DFT results

1. K3RbSeTe (R3m): HSE06 (remark: doubtful: it includes the strain energy of another functional's geometry) ΔH_mix relative to Rb4SeTe (R-3m) and K4SeTe (R-3m) 0.756 meV per atom
2. TaW4Ge2Si8 (I4/mmm): r2SCAN Ta-5d N(E_F) per eV per Ta atom 0.59, W-5d N(E_F) per eV per W atom 0.25, Ge-4s N(E_F) per eV per Ge atom 0.004, Ge-4p N(E_F) per eV per Ge atom 0.10, Si-3p N(E_F) per eV per Si atom 0.037
3. LaVSb3 (Pbcm): r2SCAN+rVV10 Fermi-level DOS including spin-orbit effects 0.42 per eV per atom
4. CsRbNpCl6 (P-31c): r2SCAN+U E_f -2.22 eV/atom
5. Mn2CuGa4 (I4/mmm): r2SCAN with spin–orbit coupling spin magnetization 0.68 T
6. CaPt4Au (F-43m): r2SCAN elastic shear modulus 59.1 GPa, modulus of elasticity in tension 159 GPa, Poisson's coefficient ν 0.34, calculated density 15.8 g/cc, bulk modulus (K) 168 GPa, elastic anisotropy (universal index) 0.46
7. Li2RuF6 (P42/mnm), at T = 300 K: r2SCAN force from third-order IFCs as % of that from second-order IFCs at classical thermal displacements 19, percentage share of four-phonon interactions in the scattering of heat-conducting phonons 12, percentage contribution of tunneling to thermal conductivity 12
8. Gd2Sn2O7 (Fd-3m), at 600 K: r2SCAN median mean free path of heat-carrying phonons 25 nm, median v_g (heat carriers) 3.3 km s⁻¹, median phonon scattering time for heat-carrying modes 6.0 ps
9. ScTiB4 (P6/mmm), spin-orbit: if heavy: r2SCAN r2SCAN electron-phonon resistivity at 300 K in the lowest-resistivity direction, including any SOC correction 6.76 μΩ-cm, ρ_max/ρ_min over directions (r2SCAN, SOC-corrected where applicable) 1.18, phonon-limited resistivity at 77 K from the Ziman formula (r2SCAN, including any spin-orbit correction) 0.16 μΩ-cm, relative increase in electron-phonon resistivity with temperature at 300 K in r²SCAN (spin-orbit correction included, if any) 0.561 % per K, τ_Drude (300 K, r2SCAN, SOC-corrected where applicable) 24.2 fs, r2SCAN plasma energy including any spin-orbit correction 5.33 eV
10. CuAu2InTe4 (I-42m): r2SCAN+rVV10 real permittivity ε′ at 633 nm 3.7, Im(ε) at 633 nm 3.1
11. BaMn2O(PO4)2 (10-1) (C2), O-terminated, with O and O beneath: r2SCAN+U computed surface electronic gap 1.00 eV
12. C6H6CdN10O2S (010) (P-1), H-terminated, with half a layer of H and O beneath: r2SCAN+rVV10 specific surface energy 0.12 J/m2